Computed values

orthorhombic Al3Au2Hf2IrTi (space group Amm2) / r2SCAN meta-GGA / mean Bader basin volume V_Bader of Hf: 14.1 Å^3 / mean Bader basin volume V_Bader of Ti: 11.0 Å^3 / mean Bader basin volume V_Bader of Ir: 34.3 Å^3 / mean Bader basin volume V_Bader of Au: 30.3 Å^3 / mean Bader basin volume V_Bader of Al: 7.3 Å^3
monoclinic Al7Mn5Y (space group Cm) / r2SCAN meta-GGA / mean Bader basin volume V_Bader of Y: 15.6 Å^3 / mean Bader basin volume V_Bader of Mn: 17.1 Å^3 / mean Bader basin volume V_Bader of Al: 14.6 Å^3
orthorhombic Au9Mg11Pd4 (space group Cmmm) / r2SCAN meta-GGA / mean Bader basin volume V_Bader of Mg: 5.7 Å^3 / mean Bader basin volume V_Bader of Pd: 23.6 Å^3 / mean Bader basin volume V_Bader of Au: 28.2 Å^3
monoclinic Hf3Pt4Zr (space group Pm) / r2SCAN meta-GGA / mean Bader basin volume V_Bader of Hf: 13.3 Å^3 / mean Bader basin volume V_Bader of Zr: 13.3 Å^3 / mean Bader basin volume V_Bader of Pt: 24.2 Å^3
tetragonal AgAuCl6Rb2 (space group I4/mmm) / r2SCAN+rVV10 / mean Bader basin volume V_Bader of Rb: 29.6 Å^3 / mean Bader basin volume V_Bader of Ag: 16.9 Å^3 / mean Bader basin volume V_Bader of Au: 18.2 Å^3 / mean Bader basin volume V_Bader of Cl: 29.9 Å^3
tetragonal Ni3PdSn4Sr2 (space group P-4m2) / r2SCAN meta-GGA / mean Bader basin volume V_Bader of Sr: 18.8 Å^3 / mean Bader basin volume V_Bader of Ni: 18.2 Å^3 / mean Bader basin volume V_Bader of Pd: 22.4 Å^3 / mean Bader basin volume V_Bader of Sn: 24.7 Å^3
KRaTaS4 (space group P21/m) / r2SCAN+rVV10 / mean Bader basin volume V_Bader of K: 22.5 Å^3 / mean Bader basin volume V_Bader of Ra: 30.8 Å^3 / mean Bader basin volume V_Bader of Ta: 14.4 Å^3 / mean Bader basin volume V_Bader of S: 36.1 Å^3
Au2Ge2Bi (space group I4/mmm) / r2SCAN meta-GGA / mean Bader basin volume V_Bader of Au: 22.6 Å^3 / mean Bader basin volume V_Bader of Ge: 17.3 Å^3 / mean Bader basin volume V_Bader of Bi: 26.7 Å^3
orthorhombic Ca4Cu3Rh (space group Pmm2) / r2SCAN meta-GGA / mean Bader basin volume V_Bader of Ca: 15.8 Å^3 / mean Bader basin volume V_Bader of Rh: 34.2 Å^3 / mean Bader basin volume V_Bader of Cu: 29.4 Å^3
monoclinic CoSiTa (space group P2_1/m) / r2SCAN meta-GGA / mean Bader basin volume V_Bader of Ta: 13.4 Å^3 / mean Bader basin volume V_Bader of Co: 12.1 Å^3 / mean Bader basin volume V_Bader of Si: 13.7 Å^3
tetragonal Ba2Bi4PdRh3 (space group P-4m2) / r2SCAN+rVV10 / mean Bader basin volume V_Bader of Ba: 26.1 Å^3 / mean Bader basin volume V_Bader of Rh: 23.1 Å^3 / mean Bader basin volume V_Bader of Pd: 22.2 Å^3 / mean Bader basin volume V_Bader of Bi: 26.6 Å^3
hexagonal AsBiC2Ti4 (space group P-6m2) / r2SCAN meta-GGA / mean Bader basin volume V_Bader of Ti: 9.6 Å^3 / mean Bader basin volume V_Bader of C: 14.4 Å^3 / mean Bader basin volume V_Bader of Bi: 27.9 Å^3 / mean Bader basin volume V_Bader of As: 21.5 Å^3
orthorhombic Fe2Pd5Rh (space group Pbam) / r2SCAN meta-GGA / mean Bader basin volume V_Bader of Fe: 10.7 Å^3 / mean Bader basin volume V_Bader of Rh: 15.5 Å^3 / mean Bader basin volume V_Bader of Pd: 15.5 Å^3
monoclinic As4ScSr2Zr (space group P2/m) / r2SCAN+rVV10 / mean Bader basin volume V_Bader of Sr: 19.1 Å^3 / mean Bader basin volume V_Bader of Sc: 11.5 Å^3 / mean Bader basin volume V_Bader of Zr: 14.7 Å^3 / mean Bader basin volume V_Bader of As: 33.8 Å^3
monoclinic MoPd3V (space group C2/m) / r2SCAN meta-GGA / mean Bader basin volume V_Bader of V: 10.5 Å^3 / mean Bader basin volume V_Bader of Mo: 14.3 Å^3 / mean Bader basin volume V_Bader of Pd: 16.4 Å^3
orthorhombic CuS3SnY (space group Pnma) / r2SCAN meta-GGA / mean Bader basin volume V_Bader of Y: 14.9 Å^3 / mean Bader basin volume V_Bader of Cu: 12.7 Å^3 / mean Bader basin volume V_Bader of Sn: 21.4 Å^3 / mean Bader basin volume V_Bader of S: 25.0 Å^3
orthorhombic K2MnS2 (space group Ibam) / r2SCAN+rVV10 / mean Bader basin volume V_Bader of K: 22.0 Å^3 / mean Bader basin volume V_Bader of Mn: 12.8 Å^3 / mean Bader basin volume V_Bader of S: 36.9 Å^3
orthorhombic Fe2O6Pt (space group Pnnm) / r2SCAN+U / mean Bader basin volume V_Bader of Fe: 7.3 Å^3 / mean Bader basin volume V_Bader of Pt: 11.8 Å^3 / mean Bader basin volume V_Bader of O: 11.8 Å^3
ZrTiPd2Sn2 (space group Pm) / r2SCAN meta-GGA / mean Bader basin volume V_Bader of Zr: 15.3 Å^3 / mean Bader basin volume V_Bader of Ti: 11.9 Å^3 / mean Bader basin volume V_Bader of Pd: 23.3 Å^3 / mean Bader basin volume V_Bader of Sn: 24.7 Å^3
LaCe2Rh2Pd2Si4 (space group Immm) / r2SCAN meta-GGA / mean Bader basin volume V_Bader of La: 21.2 Å^3 / mean Bader basin volume V_Bader of Ce: 20.1 Å^3 / mean Bader basin volume V_Bader of Rh: 19.3 Å^3 / mean Bader basin volume V_Bader of Pd: 22.8 Å^3 / mean Bader basin volume V_Bader of Si: 17.3 Å^3
hexagonal InMo3Se3 (space group P6_3/m) / r2SCAN+rVV10 / mean Bader basin volume V_Bader of In: 26.5 Å^3 / mean Bader basin volume V_Bader of Mo: 14.4 Å^3 / mean Bader basin volume V_Bader of Se: 27.9 Å^3
monoclinic PtZn11Zr (space group C2/m) / r2SCAN meta-GGA / mean Bader basin volume V_Bader of Zr: 16.4 Å^3 / mean Bader basin volume V_Bader of Pt: 20.5 Å^3 / mean Bader basin volume V_Bader of Zn: 14.1 Å^3
monoclinic BrF5K6 (space group C2/m) / r2SCAN meta-GGA / mean Bader basin volume V_Bader of K: 20.4 Å^3 / mean Bader basin volume V_Bader of Br: 39.8 Å^3 / mean Bader basin volume V_Bader of F: 19.5 Å^3
triclinic C14H18CuMo4N10O13 (space group P-1) / r2SCAN+rVV10 / mean Bader basin volume V_Bader of Cu: 9.2 Å^3 / mean Bader basin volume V_Bader of Mo: 9.8 Å^3 / mean Bader basin volume V_Bader of C: 8.7 Å^3 / mean Bader basin volume V_Bader of O: 16.1 Å^3 / mean Bader basin volume V_Bader of N: 12.6 Å^3 / mean Bader basin volume V_Bader of H: 5.3 Å^3
monoclinic Li3NaO6Ru2 (space group C2/m) / r2SCAN meta-GGA / mean Bader basin volume V_Bader of Na: 6.7 Å^3 / mean Bader basin volume V_Bader of Li: 3.0 Å^3 / mean Bader basin volume V_Bader of Ru: 10.7 Å^3 / mean Bader basin volume V_Bader of O: 12.7 Å^3
monoclinic PaS7Sn4 (space group Cm) / r2SCAN+rVV10 / mean Bader basin volume V_Bader of Pa: 18.9 Å^3 / mean Bader basin volume V_Bader of Sn: 22.8 Å^3 / mean Bader basin volume V_Bader of S: 28.4 Å^3
FrCr5Te8 (space group C2/m) / r2SCAN+rVV10 / mean Bader basin volume V_Bader of Fr: 40.1 Å^3 / mean Bader basin volume V_Bader of Cr: 12.3 Å^3 / mean Bader basin volume V_Bader of Te: 35.8 Å^3
monoclinic C4I2O4Ru (space group C2/c) / r2SCAN+rVV10 / mean Bader basin volume V_Bader of Ru: 13.8 Å^3 / mean Bader basin volume V_Bader of C: 9.8 Å^3 / mean Bader basin volume V_Bader of O: 20.0 Å^3 / mean Bader basin volume V_Bader of I: 48.7 Å^3
trigonal C3Hf2Zr (space group P-3m1) / r2SCAN meta-GGA / mean Bader basin volume V_Bader of Hf: 11.2 Å^3 / mean Bader basin volume V_Bader of Zr: 11.3 Å^3 / mean Bader basin volume V_Bader of C: 14.1 Å^3
orthorhombic SSc7 (space group Cmcm) / r2SCAN meta-GGA / mean Bader basin volume V_Bader of Sc: 20.0 Å^3 / mean Bader basin volume V_Bader of S: 25.6 Å^3
triclinic Rh5RuTa4 (space group P-1) / r2SCAN meta-GGA / mean Bader basin volume V_Bader of Ta: 13.2 Å^3 / mean Bader basin volume V_Bader of Ru: 16.8 Å^3 / mean Bader basin volume V_Bader of Rh: 16.8 Å^3
rhombohedral La2RhTe (space group R-3m) / r2SCAN+rVV10 / mean Bader basin volume V_Bader of La: 23.4 Å^3 / mean Bader basin volume V_Bader of Rh: 31.6 Å^3 / mean Bader basin volume V_Bader of Te: 41.0 Å^3